formula & symmetry & case & theory & result \\
\hline
C₁₀H₁₀N₅O₆V & P1̄, No. 2 & - & r²SCAN+rVV10 & E_hull 200 meV atom⁻¹; cohesion energy 5.10 eV/atom; density ρ 1.76 g/cm3 \\
V₂FeNi & P4/mmm, No. 123 & - & r²SCAN & interband part of Im ε(ω) at a photon energy of 0.5 eV 62; interband part of Im ε(ω) at a photon energy of 0.75 eV 36; interband part of Im ε(ω) at a photon energy of 1 eV 35; interband part of Im ε(ω) at a photon energy of 1.25 eV 25; interband part of Im ε(ω) at a photon energy of 1.5 eV 24; interband part of Im ε(ω) at a photon energy of 2 eV 23 \\
Si₆GeCSn₄ & C2, No. 5 & +1.2% biaxial strain in the (001) plane & optB88-vdW & density of states within about 0.4 eV of the Fermi energy 0.141 states/eV per atom \\
UBi₂O₆ & P3̄m1, No. 164 & - & GGA-PBEsol & lowest zone-center optical phonon frequency (negative if imaginary) 65.61 cm⁻¹; mean electronic dielectric constant ε∞ 7.835; long-wavelength index of refraction (isotropic average) 2.799; refractive index difference ne − no -0.024 \\
Fr₂NaGaF₆ & Fm3̄m, No. 225 & - & LDA+SOC & B0 50 GPa \\
CaLa2B10O19 & C2 & (001) surface, ending in half a plane of O over O and LaBO2, from the bulk band edges & r²SCAN & E_vac − E_CBM 1.57 eV \\
Ca₅Co₃Si₄O₁₆ & P1̄, No. 2 & - & r²SCAN+U & elastic constant C44 46.9 GPa; elastic constant C55 59.0 GPa; elastic constant C66 56.8 GPa; elastic constant C14 -1.8 GPa; elastic constant C15 1.2 GPa; elastic constant C16 -2.3 GPa \\
YTiPt₄Al₂ & P6̄m2, No. 187 & - & GGA-PBEsol & density of states within about 0.2 eV of the Fermi energy 0.670 states/eV per atom; arithmetic mean of the Voigt and Reuss shear moduli 45.60 GPa; VRH Young's modulus 125.1 GPa; elastic stiffness coefficient c11 250.6 GPa; elastic stiffness coefficient c12 146.2 GPa; elastic stiffness coefficient c13 110.3 GPa \\